DFT results

RhPtGa (space group Pnma) was studied in r2SCAN, where its occupation n_4d per Rh atom equals 8.3, its centre of gravity of the occupied Rh 4d states with respect to the Fermi energy equals -2.38 eV, its occupation n_5d per Pt atom equals 8.9, its centre of gravity of the occupied Pt 5d states with respect to the Fermi energy equals -3.63 eV, its occupation n_4s per Ga atom equals 1.1 and its centre of gravity of the occupied Ga 4s states with respect to the Fermi energy equals -7.57 eV. TlCuNpBr6 (space group P-31c) was studied in r2SCAN+U+rVV10, where its magnetization M equals 0.3 μB per atom.